Simulation summary

PtRu (R3̄m); SevenNet-l3i5 (machine-learned potential); volume of the conventional unit cell (hexagonal axes): 178.0 Å³; number of formula units Z: 6
LaYOs4 (F-43m); DFT (r2SCAN); volume of the conventional unit cell: 446.6 Å³; number of atoms in the cell: 24; volume per atom: 18.61 Å³